formula, space group, functional, bulk modulus B_0 [GPa]
Ca₂YPtO₆, P2₁/c, r²SCAN, 152
Ti2RhAu, P4/mmm, r²SCAN, 172
Ag2Zn, I4/mmm, r²SCAN, 105
Ca₂Mo₃O₈, P-1, r2SCAN+U, 125